Calculated properties

Crystal & Symmetry & Method & Remark & Result \\
\hline
CuMn3Ag2 & Pm & PET-OMat-S (machine-learned potential) & doubtful & unit cell volume (Z = 1) 91.95 Å³ \\
Al3MnO6 & R3 & DFT (PBE) & - & unit cell volume (hexagonal axes, 30 atoms) 274.5 Å³ \\
Al2ScYN4 & P4mm & r2SCAN+D3(BJ)-ATM & - & unit cell volume (Z = 1) 87.72 Å³; volume per atom 10.97 Å³ \\
MgBeGe2As4 & I-42m & rVV10 & - & unit-cell volume 373.8 Å³; number of formula units Z 2 \\